Calculated properties

formula & symmetry & functional & result \\
\hline
sulvanite (Cu3VS4) & - & GGA-PBEsol & unit cell volume 150.3 Å³; number of formula units Z 1 \\
ScRhPtPd & Pmmm & HSEsol+SOC & unit cell volume 59.47 Å³; number of atoms in the cell 4 \\
aluminum arsenide & P42/mnm & r2SCAN+rVV10 & unit cell volume (Z = 4) 190.2 Å³; volume per atom 23.78 Å³ \\
ordered Zr0.5Ti0.5GeSb & P4mm & HSE & unit cell volume 118.2 Å³; number of atoms in the cell 6 \\